Computed values

a-SbTe by r2SCAN+rVV10 (remark: a learned potential made the glass; this method failed its lab check; its conductivities tend to be low) -> Allen-Feldman thermal conductivity (600 K) 0.165 W/(m K)
a-Al<sub>29.9</sub>Si<sub>8.4</sub>O<sub>61.7</sub> by r2SCAN+rVV10 (remark: a learned potential made the glass; this method failed its lab check; its conductivities tend to be low) -> Allen-Feldman thermal conductivity (100 K) 0.530 W/(m K), Allen-Feldman thermal conductivity (150 K) 0.832 W/(m K), Allen-Feldman thermal conductivity (200 K) 1.06 W/(m K), Allen-Feldman thermal conductivity (250 K) 1.24 W/(m K), Allen-Feldman thermal conductivity (400 K) 1.53 W/(m K), Allen-Feldman thermal conductivity (500 K) 1.62 W/(m K)